compound & method & remark & result \\
\hline
crystalline Mo3VC4 on amorphous Al2O3 with 2 O/nm² between them & r2SCAN & a learned potential made the glass; this method failed its lab check & effective work function (EWF) 4.207 eV \\
MgZr gate electrode on amorphous SiO₂ & r2SCAN & a learned potential made the glass & effective work function (EWF) 3.221 eV; work function Φ of the detached electrode 3.315 eV \\
largely disordered Zn₃Ti gate electrode on amorphous HfSiO₄, interfacial oxygen 2 nm⁻² & r2SCAN & a learned potential made the glass; this method failed its lab check & effective work function (EWF) 4.223 eV \\
crystalline Hf₃TiN₄ gate electrode on amorphous ZrO₂, interfacial oxygen 7 nm⁻² & r2SCAN & a learned potential made the glass; this method failed its lab check & effective work function (EWF) 4.119 eV \\
crystalline W3TiN4 on amorphous ZrO2 & r2SCAN & a learned potential made the glass; this method failed its lab check & effective work function (EWF) 3.845 eV \\
AlCu gate electrode on amorphous SiO₂ & r2SCAN & a learned potential made the glass & effective work function (EWF) 4.12 eV; work function Φ of the detached electrode 4.36 eV; W_sep (unrelaxed) 0.535 J m⁻² \\
LaTl gate electrode on amorphous Al₂O₃ & r2SCAN & a learned potential made the glass; this method failed a lab check: effective work function on HfO₂ & effective work function (EWF) 3.40 eV \\
crystalline TiC on amorphous HfO2 with 4.5 O/nm² between them & r2SCAN & a learned potential made the glass; this method failed its lab check & effective work function (EWF) 3.701 eV \\
crystalline Pd gate electrode on amorphous Al₂O₃ & r2SCAN & a learned potential made the glass; this method failed its lab check & effective work function (EWF) 5.325 eV \\
Ta₃Sn gate electrode on amorphous HfO₂ & r2SCAN & a learned potential made the glass; this method failed a lab check: effective work function on HfO₂ & effective work function (EWF) 4.13 eV \\
crystalline Zr₃ScC₄ gate electrode on amorphous Al₂O₃, interfacial oxygen 7 nm⁻² & r2SCAN & a learned potential made the glass; this method failed its lab check & effective work function (EWF) 4.484 eV \\
Cr3Zr on amorphous SiO2 & r2SCAN & a learned potential made the glass & effective work function (EWF) 3.749 eV; work function Φ of the detached electrode 3.377 eV \\